Calculated properties

Calculations on Y2PdAg (Fm-3m, cubic) with r²SCAN yield a cell volume V of 361.0 Å³, a number of formula units Z of 4 and a volume per atom of 22.56 Å³.
Calculations on NaTaPd6 (P4/mmm, tetragonal) with r²SCAN yield a cell volume V (8 atoms) of 123.5 Å³.
Calculations on ScBa2BiO6 (P4/mmm, tetragonal) with GGA-PBEsol yield a cell volume V (10 atoms) of 148.6 Å³.
With r²SCAN, we obtain for Ag3AsI6 (R3, rhombohedral) a cell volume V (hexagonal axes) of 1163 Å³, a number of atoms in the cell of 30 and a volume per atom of 38.78 Å³.
Calculations on Cs2Sn2Cl3Br3 (Cm, monoclinic) with r²SCAN yield a cell volume V of 749.9 Å³ and a number of formula units Z of 2.
With PET-OMat-S (machine-learned potential), we obtain for Rh7Cd (Fm-3m) a cell volume V of 469.9 Å³, a number of formula units Z of 4 and a volume per atom of 14.68 Å³.
With r²SCAN, we obtain for Pd2Cu8AgAu13 (Cmm2) a cell volume V (48 atoms) of 734.9 Å³ and a volume per atom of 15.31 Å³.
Calculations on Ag2CoCrO4 (P-3m1, trigonal) with r²SCAN yield a cell volume V of 90.80 Å³, a number of atoms in the cell of 8 and a volume per atom of 11.35 Å³.
Calculations on ordered GaTe0.5Se0.5 (P-6m2, hexagonal) with r2SCAN+D3(BJ) yield a cell volume V of 438.6 Å³ and a number of atoms in the cell of 16.
Calculations on Cs2NaBiBr6 (Fm-3m, cubic) with r²SCAN yield a cell volume V (40 atoms) of 1509 Å³.
Calculations on W4IrPtNi2Al8 (Fmm2, orthorhombic) with MACE-MPA-0 (machine-learned potential) (remark: doubtful: it relaxed to a cell whose proportions differ from the given one's by over 8%) yield a cell volume V of 900.1 Å³ and a number of formula units Z of 4.
With SG4, we obtain for ordered CdGeAs0.5PSb0.5 (C2, monoclinic) a cell volume V (16 atoms) of 395.4 Å³ and a volume per atom of 24.72 Å³.